First-principles data

Task: estimate the r2SCAN result for Fe₂Si₄Zr₃ in #12.
Answer: highest spin moment in any atom-centred sphere 1.58 μ_B

Task: estimate the r2SCAN+U result for CuF₄Ni in #14.
Answer: highest spin moment in any atom-centred sphere 1.74 μ_B, mean spin-splitting energy over the uppermost 1 eV of the occupied bands 0.037 eV, avg. spin splitting (CBM to CBM + 1 eV) 0.013 eV and energy of the lowest competing magnetic order relative to the lowest altermagnetic order 2.2 meV per magnetic atom

Task: estimate the r2SCAN result for Ba₈Ge₂Zn in #12.
Answer: highest spin moment in any atom-centred sphere 0.25 μ_B

Q: What does r2SCAN give for TiAu4 in I4/m?
A: The highest spin moment in any atom-centred sphere is 0.57 μ_B.